First-principles data

r2SCAN, harmonic, at constant volume gives CsV3O6(SeO3)(TeO3) in P63 a r2SCAN harmonic phonon heat capacity at 298 K of 331 J/(mol K).